Computed values

* InGa₂N₃ in P6₃mc: DFT (r2SCAN) cell volume V (12 atoms) 152.8 Å³
* Zn₂GeSiN₄ in P2₁: DFT (r2SCAN) cell volume V 172.6 Å³, number of formula units Z 2
* CuI in P4/nmm: HSE06+D3 cell volume V (Z = 2) 99.24 Å³, volume per atom 24.81 Å³
* Li₂CaGeSe₂S₂ in Fmm2: hybrid DFT (HSE06) cell volume V 682.9 Å³, number of atoms in the cell 32, volume per atom 21.34 Å³